Computed values

| Formula | Symmetry | Case | Theory | Remark | Surface energy [J/m²] |
|---|---|---|---|---|---|
| defect chalcopyrite HgIn2Te4 | I-4 | (101) surface | r2SCAN+rVV10 | - | 0.42 |
| SrAu6Ge | R-3m | (11-20) surface, 17.1 Å film | HSE | doubtful: it includes the strain energy of another functional's geometry | 0.73 |
| TiCo2Si | Fm-3m | (110) surface, 4.0 Å film | vdW-DF2 | doubtful: it includes the strain energy of another functional's geometry | 1.41 |
| monoclinic Ir8Rh2Co(001) | C2/m | film 11.6 angstroms in thickness | GGA-PBEsol | - | 3.30 |
| orthorhombic FeNi2Ge3(011) | Pnma | - | r²SCAN | - | 1.62 |
| FeCoB | P4/mbm | (101) surface | r²SCAN | - | 2.65 |
| CoAsTe | Pbca | (001) surface, no spin | r2SCAN+rVV10 | - | 0.82 |
| monoclinic Mg3Co2Ga7(11-1) | C2/c | non-spin-polarized | r²SCAN | - | 1.02 |
| monoclinic silicon dibromide dichloride(102) | C2/c | - | r2SCAN+rVV10 | - | 0.10 |
| monoclinic NbW4(110) | C2/m | film 12.7 angstroms in thickness | GGA-PBEsol | - | 3.77 |
| cubic Laves phase PrOs2(311) | - | - | r²SCAN | - | 1.78 |
| orthorhombic ordered Hg0.5Cd0.5Te(010) | Pbam | - | r²SCAN | - | 0.19 |
| trigonal CaAlSiH(11-20) | P3m1 | film 6.2 angstroms in thickness | HSE | - | 1.03 |
| cubic MoFeGe(111) | F-43m | non-spin-polarized | r²SCAN | - | 2.52 |
| hexagonal ordered AcSb0.5P0.5(10-11) | P63/mmc | - | r2SCAN+rVV10 | - | 1.00 |
| monoclinic Ge2SbTe4(001) | C2/m | terminated by Te over Ge | r2SCAN+rVV10 | - | 0.35 |